First-principles data

Mg3NiO4 (#123)
functional: r2SCAN+U+rVV10
net magnetic moment: 0.00 μB per formula unit

FeCoSi (#194)
functional: EV93
magnetic moment: 2.39 μB/formula unit

Dy2TeSe2 (Pnma)
functional: r2SCAN+rVV10
remark: 4f moments left out
total spin moment: 0.00 μB per formula unit

RbAuSeS (#26)
functional: r2SCAN+rVV10
magnetic moment per formula unit: 0.00 μB